Calculated properties

O4TiV (Pmn21), temperature: 600 K / r2SCAN+U / median mean free path of heat-carrying phonons: 12 nm / median vg of heat-carrying phonons: 3.8 km/s / median lifetime of heat-carrying phonons: 2.9 ps
B3V2 (Cmcm), temperature: 600 K / r²SCAN / median mean free path of heat-carrying phonons: 130 nm / median vg of heat-carrying phonons: 6.1 km/s / median lifetime of heat-carrying phonons: 20 ps
O2V (Pbca), temperature: 300 K / r2SCAN+U (remark: These force constants put the top of the spectrum at 813 cm⁻¹, where frozen waves give 856, so the fit is doubtful) / median mean free path of heat-carrying phonons: 37 nm / median vg of heat-carrying phonons: 4.2 km/s / median lifetime of heat-carrying phonons: 8.3 ps
BaFeH8Mg2 (P-3m1), temperature: 300 K / r²SCAN / median mean free path of heat-carrying phonons: 25 nm / median vg of heat-carrying phonons: 3.0 km/s / median lifetime of heat-carrying phonons: 11 ps
IrMgO6Ru (P-31c), temperature: 600 K / r²SCAN / median mean free path of heat-carrying phonons: 43 nm / median vg of heat-carrying phonons: 3.7 km/s / median lifetime of heat-carrying phonons: 8.3 ps
HoNaS2 (R-3m), temperature: 300 K / r²SCAN / median mean free path of heat-carrying phonons: 21 nm / median vg of heat-carrying phonons: 2.3 km/s / median lifetime of heat-carrying phonons: 9.1 ps
AsPSiZn (I212121), temperature: 600 K / r²SCAN / median mean free path of heat-carrying phonons: 130 nm / median vg of heat-carrying phonons: 3.1 km/s / median lifetime of heat-carrying phonons: 35 ps
MgNi2Sb2Ti (I-42d), temperature: 300 K / r²SCAN / median mean free path of heat-carrying phonons: 61 nm / median vg of heat-carrying phonons: 3.0 km/s / median lifetime of heat-carrying phonons: 17 ps
O2TeY2 (Fddd), temperature: 600 K / r²SCAN / median mean free path of heat-carrying phonons: 9.0 nm / median vg of heat-carrying phonons: 2.3 km/s / median lifetime of heat-carrying phonons: 4.3 ps
Ca2CuF8Sr (P-1), temperature: 300 K / r²SCAN / median mean free path of heat-carrying phonons: 6.7 nm / median vg of heat-carrying phonons: 2.6 km/s / median lifetime of heat-carrying phonons: 2.3 ps
Cl3V (P-1), temperature: 300 K / r2SCAN+U+rVV10 / median mean free path of heat-carrying phonons: 24 nm / median vg of heat-carrying phonons: 2.5 km/s / median lifetime of heat-carrying phonons: 8.2 ps
AlBeGaSe4 (I-4), temperature: 600 K / r²SCAN / median mean free path of heat-carrying phonons: 58 nm / median vg of heat-carrying phonons: 2.6 km/s / median lifetime of heat-carrying phonons: 22 ps
Bi2MgNi2Ti (I-42d), temperature: 600 K / r²SCAN / median mean free path of heat-carrying phonons: 28 nm / median vg of heat-carrying phonons: 2.2 km/s / median lifetime of heat-carrying phonons: 11 ps
AlCr3S8V (R3m), temperature: 600 K / r²SCAN / median mean free path of heat-carrying phonons: 38 nm / median vg of heat-carrying phonons: 3.3 km/s / median lifetime of heat-carrying phonons: 10 ps
AsP3 (Pm), at 600 K / r2SCAN+rVV10 / median mean free path of heat-carrying phonons: 8.3 nm / median vg of heat-carrying phonons: 2.9 km/s / median lifetime of heat-carrying phonons: 2.8 ps
Cs2Pd3S4 (Fmmm), at 600 K / r2SCAN+rVV10 / median mean free path of heat-carrying phonons: 5.7 nm / median vg of heat-carrying phonons: 1.7 km/s / median lifetime of heat-carrying phonons: 3.6 ps